Within HSE06, YBiFe6(BO3)8 (P2) is found to have a computed band gap E_g of 3.5 eV.
Within HSE06, Ba2Pd2SiGe5 (Amm2) (+3.6% shear strain between [010] and [100]) is found to have a computed band gap E_g of 0.0 eV.
Na2UF6 (P-3) was studied in HSE06, where its computed band gap E_g equals 3.7 eV.
Within HSE06, AcSeF (P6_3/mmc) is found to have a computed band gap E_g of 3.0 eV.
Within HSE06, Na7H5O (Cmcm) is found to have a computed band gap E_g of 3.8 eV.
Within HSE06, CuIn2AsS2 (I-4m2) is found to have a computed band gap E_g of 0.6 eV.
Au5Mn2Sb (I4/mmm) was studied in r2SCAN, where its computed band gap E_g equals 0.0 eV.
Within HSE06, EuScSi2O7 (C2) is found to have a computed band gap E_g of 3.5 eV.
Within SCAN+rVV10, alpha-cadmium sulfate (at 4 GPa) is found to have a computed band gap E_g of 4.2 eV.
Within r2SCAN, KGdP2O7·2H2O (P21/c) is found to have a computed band gap E_g of 5.1 eV.
Within r2SCAN+rVV10, SrAgCl4 (Pmmn) is found to have a computed band gap E_g of 0.0 eV.
MgPd2Cu (P4/mmm) was studied in TPSS, where its computed band gap E_g equals 0.0 eV.